| Formula | Symmetry | Case | Theory | Result |
|---|---|---|---|---|
| Na5GeP3 | P21/c, No. 14 | - | r2SCAN | formation energy -0.5 eV/atom |
| InGaSnF6 | P3m1, No. 156 | conduction electrons | r²SCAN+SOC | highest power factor over relaxation time (300 K) 5.2 ×10¹⁰ W/(m K² s); highest power factor over relaxation time (600 K) 19 ×10¹⁰ W/(m K² s); highest power factor over relaxation time (900 K) 35 ×10¹⁰ W/(m K² s) |
| Ta3V8Mo | P3m1, No. 156 | - | r2SCAN | plasma frequency 2.95 eV; rms Fermi velocity 3.06 ×10⁵ m/s; resistivity times mean free path 18.2 ×10⁻¹⁶ Ω m²; lowest plasma frequency 1.98 eV; highest plasma frequency 3.33 eV; resistivity times mean free path along best axis 14.3 ×10⁻¹⁶ Ω m² |
| Sc3PTe | P21/m, No. 11 | - | r2SCAN | states at the Fermi level per eV per atom of its element (Sc 3d) 0.77; states at the Fermi level per eV per atom of its element (P 3p) 0.043; states at the Fermi level per eV per atom of its element (Te 5s) 0.005; states at the Fermi level per eV per atom of its element (Te 5p) 0.048 |